| Formula | Space group | Functional | Result |
|---|---|---|---|
| TiZr₃S₈ | P4̄3m | r²SCAN | cell volume V 242.3 Å³; number of formula units Z 1 |
| BaTiSe3 | P63/mmc | r²SCAN | cell volume (Z = 2) 262.8 Å³ |
| C₄H₉NO₄Se | Pc | r²SCAN+D3(BJ) | unit cell volume 367.4 Å³; number of atoms in the cell 38; volume per atom 9.669 Å³ |
| BiLiO₃ | R3c | r²SCAN | volume of the conventional unit cell (hexagonal axes, Z = 6) 346.8 Å³ |
| PdTiGe | P6̄2m | r²SCAN+rVV10 | volume of the unit cell (9 atoms) 138.6 Å³ |
| Zn₂CdSTe₂ | I4̄m2 | MACE-MPA-0 (machine-learned potential) | unit cell volume (12 atoms) 342.7 Å³ |
| alpha-LiAlO2 | R-3m | r²SCAN | unit-cell volume (hexagonal axes, Z = 3) 96.24 Å³ |
| PtMn₂Cr | P4/mmm | r²SCAN | cell volume V (4 atoms) 57.52 Å³; volume per atom 14.38 Å³ |
| ErPt2 | Fd-3m | r²SCAN | volume of the unit cell 439.0 Å³; number of atoms in the cell 24; volume per atom 18.29 Å³ |
| CdMg₃Te₄ | P4̄3m | PET-MAD-S 1.6 (machine-learned potential) | unit-cell volume 272.4 Å³; number of formula units Z 1; volume per atom 34.06 Å³ |
| NbRbO₃ | P4mm | GGA-PBEsol | unit cell volume 79.91 Å³; number of atoms in the cell 5; volume per atom 15.98 Å³ |
| C₁₃H₂₄OS₂ | P2₁ | r²SCAN+rVV10 | unit cell volume (80 atoms) 655.2 Å³; volume per atom 8.190 Å³ |
| BiSb₃Se₂Te₄ | Pm | PBE+D3(BJ) | cell volume V 302.6 Å³; number of atoms in the cell 10 |
| OsBaSi | P4/nmm | GGA-PBE | unit cell volume 173.3 Å³; number of formula units Z 2 |
| Ni₃KCs₂O₆ | P6/mmm | r²SCAN+U | unit cell volume 438.0 Å³; number of formula units Z 2; volume per atom 18.25 Å³ |
| AlGaIn₃P₅ | Cm | GFN1-xTB (tight binding) | volume of the conventional unit cell (20 atoms) 485.5 Å³; volume per atom 24.28 Å³ |
| Pt₃Y₂Si | Cm | r²SCAN | volume of the conventional unit cell 230.0 Å³; number of formula units Z 2 |
| ScYCaO₄ | Imma | GGA-PBE | unit cell volume (28 atoms) 413.6 Å³ |
| Fe3Zn | P4/mmm | MACE-MPA-0 (machine-learned potential) | unit cell volume 48.92 Å³; number of atoms in the cell 4 |
| Mg4BeSi10O25 | Cc | r²SCAN | unit-cell volume (Z = 4) 2144 Å³ |
| Pb₃STe₂ | I4/mmm | GGA-PBE | cell volume 393.5 Å³; number of atoms in the cell 12 |
| Cs₂PoI₆ | Fm3̄m | N12 | unit cell volume 1752 Å³; number of atoms in the cell 36; volume per atom 48.68 Å³ |
| AuKSe | P6̄m2 | r²SCAN+rVV10 | unit cell volume (3 atoms) 79.68 Å³; volume per atom 26.56 Å³ |
| SrNiAuCd | R3m | r²SCAN | cell volume V (hexagonal axes) 281.3 Å³; number of formula units Z 3 |
| CdMgTe₂ | R3m | HSE | conventional cell volume (hexagonal axes) 829.3 Å³; number of formula units Z 6 |
| Ga₂Cu₃Y₂ | C2/m | HSE | unit-cell volume (14 atoms) 255.6 Å³ |
| WLa₂O₅ | Pmmm | r²SCAN | cell volume V (Z = 6) 733.4 Å³ |
| NiPtFeMn | Imm2 | GGA-PBEsol | volume of the conventional unit cell (Z = 2) 96.60 Å³ |
| Cs₂S₂O₇ | Cm | r²SCAN | cell volume V (Z = 2) 488.4 Å³; volume per atom 22.20 Å³ |
| Dy₂O₃ | Ia3̄ | r²SCAN | conventional cell volume 1190 Å³; number of formula units Z 16; volume per atom 14.88 Å³ |
| PrBS3 | Pna21 | r²SCAN | volume of the conventional unit cell (20 atoms) 416.4 Å³ |
| Cu₃BeO₄ | Cm | GGA-PBE | cell volume V 163.2 Å³; number of formula units Z 2 |